Calculated properties

With DFT (r2SCAN), we obtain for Mn2Ni2Sb (P3m1) a volume of the conventional unit cell of 76.35 Å³, a number of atoms in the cell of 5 and a volume per atom of 15.27 Å³.

With DFT (r2SCAN), we obtain for Y2Sc2GeBiTe2 (P2/m) a unit cell volume (Z = 1) of 218.6 Å³.

Calculations on tetragonal Fe6GaCd (P4/mmm, No. 123) with BEEF-vdW yield a volume of the conventional unit cell (Z = 1) of 105.5 Å³.

With DFT (r2SCAN), we obtain for tetragonal V3Mn2 (P4/mmm, No. 123) a unit cell volume of 129.9 Å³ and a number of atoms in the cell of 10.

Calculations on orthorhombic lanthanum(III) iodide (LaI3) (Cmcm, No. 63) with r²SCAN+rVV10 yield a unit cell volume of 625.0 Å³, a number of atoms in the cell of 16 and a volume per atom of 39.06 Å³.

With DFT (PBEsol), we obtain for cubic Cu3IrIn8 (Pm-3m, No. 221) a unit-cell volume of 247.7 Å³ and a number of atoms in the cell of 12.

Calculations on YAg6Al4 (P-6m2) with DFT (r2SCAN) yield a volume of the conventional unit cell (11 atoms) of 199.5 Å³ and a volume per atom of 18.14 Å³.

Calculations on tetragonal Ag2CdGeTe4 (I-42m, No. 121) with DFT (PBEsol) yield a unit-cell volume (16 atoms) of 499.5 Å³.

Calculations on V5CuSi2 (P-4m2) with PET-OMat-S (machine-learned potential) yield a conventional cell volume (Z = 1) of 103.6 Å³.

With DFT (r2SCAN), we obtain for trigonal TiBe2C2 (P-3m1, No. 164) a volume of the unit cell of 40.65 Å³ and a number of atoms in the cell of 5.

Calculations on CsNiSO4 (Pnma) with PBE+U yield a volume of the unit cell (28 atoms) of 536.5 Å³ and a volume per atom of 19.16 Å³.

Calculations on tetragonal CaCo2Ge2 (I4/mmm, No. 139) with DFT (r2SCAN) yield a cell volume of 159.5 Å³ and a number of atoms in the cell of 10.

Calculations on triclinic AgScCr2O8·2H2O (P-1, No. 2) with DFT (r2SCAN) yield a volume of the conventional unit cell (Z = 1) of 200.5 Å³.

Calculations on orthorhombic Mo2B3 (Cmcm, No. 63) with DFT (r2SCAN) yield a volume of the unit cell (Z = 4) of 187.0 Å³.

Calculations on tetragonal NaBi2 (P4/mmm, No. 123) with r²SCAN+rVV10 yield a unit-cell volume (3 atoms) of 90.42 Å³.

With DFT (r2SCAN), we obtain for Cs2Hg3In3 (P-6m2) a cell volume of 318.0 Å³ and a number of formula units Z of 1.

With DFT (r2SCAN), we obtain for tetragonal YFeGeH (P4/nmm, No. 129) a unit cell volume of 117.4 Å³, a number of atoms in the cell of 8 and a volume per atom of 14.67 Å³.

With r²SCAN+D4, we obtain for Mg2Zn3Te5 (I-4m2) a unit cell volume (20 atoms) of 604.9 Å³.

Calculations on NiFeAl2S5 (C2/m) with r²SCAN+rVV10 yield a volume of the unit cell (Z = 12) of 2001 Å³.

Calculations on rhombohedral LuGeSe3 (R-3, No. 148) with r²SCAN+rVV10 yield a volume of the conventional unit cell (hexagonal axes) of 787.8 Å³, a number of atoms in the cell of 30 and a volume per atom of 26.26 Å³.

Calculations on orthorhombic SiGe2 (Imm2, No. 44) with MACE-MPA-0 (machine-learned potential) yield a unit-cell volume (12 atoms) of 266.4 Å³.

With HSEsol, we obtain for trigonal manganous iodide (MnI2) (P-3m1, No. 164) a unit-cell volume (Z = 1) of 102.4 Å³.

Calculations on MnP-type NiSi (Pnma) with DFT (PBE) yield a unit-cell volume of 97.77 Å³ and a number of atoms in the cell of 8.

With DFT (r2SCAN), we obtain for orthorhombic Mg8SeTe7 (Pmm2, No. 25) a conventional cell volume of 524.2 Å³ and a number of atoms in the cell of 16.

Calculations on Hf4Mn2Ir4NiPtAl4 (I-42m) with hybrid DFT (HSE06) yield a cell volume (Z = 2) of 479.8 Å³.

Calculations on cubic Mn3Ge (Pm-3n, No. 223) with DFT (r2SCAN) yield a volume of the conventional unit cell (Z = 2) of 112.1 Å³.

Calculations on BaCa3O4 (Cmmm) with MACE-MPA-0 (machine-learned potential) yield a conventional cell volume of 257.6 Å³ and a number of formula units Z of 2.

With HISS, we obtain for Zr3Pd4Bi4 (I-42m) a unit-cell volume of 524.3 Å³ and a number of formula units Z of 2.

With DFT (PBE), we obtain for orthorhombic SnGeO4 (Pnc2, No. 30) a unit cell volume (12 atoms) of 131.6 Å³.

With hybrid DFT (HSE06), we obtain for orthorhombic WTaAl2 (Cmmm, No. 65) a volume of the conventional unit cell of 126.9 Å³ and a number of atoms in the cell of 8.

With DFT (PBE), we obtain for Ga2ScAl3B2N8 (Cm) a unit cell volume of 319.3 Å³, a number of atoms in the cell of 32 and a volume per atom of 9.979 Å³.

Calculations on ZrRuFeAl (F-43m) with DFT (PBEsol) yield a unit-cell volume (16 atoms) of 229.2 Å³.